Calculated properties

- ReTiMo2Te8 (Pmm2): rVV10 volume of the conventional unit cell (Z = 1) 321.5 Å³, volume per atom 26.79 Å³
- carbon dioxide (CO2) (Pbcn): PET-OMAD-S+D3(BJ) (machine-learned potential) volume of the conventional unit cell (Z = 4) 180.2 Å³
- ZrV2Pd4As4 (Pm): r2SCAN unit cell volume 186.7 Å³, number of formula units Z 1
- Al3GaPAs3 (R3m): PBEsol volume of the unit cell (hexagonal axes) 533.2 Å³, number of formula units Z 3